## Ga2AlCrO6 (R3)
r2SCAN+U results
gallium phonon band centre: 236 cm-1
aluminum phonon band centre: 414 cm-1
chromium phonon band centre: 336 cm-1
oxygen phonon band centre: 503 cm-1

## Y3PdAl3Si2, (10-10) surface slab, about 12 Å thick (on the ordered crystal's own axes), with Lu for the outermost Y
DFT (PBEsol) results
nearest-neighbor distance averaged over all atoms: 2.698 Å
distance between the outermost atomic planes: 10.61 Å
nearest-neighbour distance from a substitution site to the rest of the slab: 2.779 Å

## YMnCo4 (#216)
r2SCAN meta-GGA results
absorption cross section per unit volume of a small sphere in water from 400 to 700 nm: 16 μm²/μm³
absorption cross section per unit volume of a small sphere in water from 700 to 1350 nm: 3.6 μm²/μm³

## MgZn6Ga6 (#71)
r2SCAN meta-GGA results
smallest zinc–zinc separation d_min: 2.59 Å
smallest gallium–gallium separation d_min: 2.60 Å
nearest-neighbour bond length d(Zn–Ga): 2.70 Å
nearest-neighbour bond length d(Mg–Ga): 2.87 Å

## Tl3Sc2CrTe6 (#12)
r2SCAN+rVV10 results
DOS(E_F) (with SOC): 0.13 per eV per atom

## BaPd4F12 (#229)
r2SCAN meta-GGA results
g(E_F): 0.14 per eV per atom

## Zr6N5 (#12)
r2SCAN meta-GGA results
spectral width of the hyperbolic regime: 0.00 eV
absorptive part ε_2 of the interband dielectric function averaged from 800 to 2500 nm: 46

## CrSbO2F6 (P-1)
r2SCAN+U+rVV10 results
AFM ordering temperature (T_N): 4.2 K
magnetic transition temperature (MFA): 42 K
T_CW: -37 K
total magnon bandwidth W_mag: 13 meV
speed of the fastest magnons: 4.7 km/s
lowest spin-wave speed c_min: 0.92 km/s

## HfZn2Al (P4/mmm)
DFT (PBEsol) results
modulus of rigidity (G): 78 GPa
tensile modulus: 191 GPa

## barium hexafluorotitanate (#166), Ga incorporated on the Ti sublattice
r2SCAN with HSE06 band edges results
remark: further charges may be stable
ZPL energy for electron capture by the 0 charge state: 4.10 eV
d_FC (electron capture, initial charge state 0): 2.47 eV
mean phonon energy ħω for electron capture at q = 0: 50 meV
lower bound on the Huang–Rhys factor S for electron capture in charge state 0: 49.1
classical CC-diagram barrier to nonradiative electron trapping by a defect of charge 0: 0.27 eV
PL band maximum ħω_max for radiative capture of a CBM electron in charge state 0: 1.63 eV

## Mn3O4F2 (P21/c)
HSE06 hybrid DFT results
calculated band gap: 0.00 eV

## TaW3N4 (#38)
r2SCAN meta-GGA results
average volume per atom: 10.3 Å^3/atom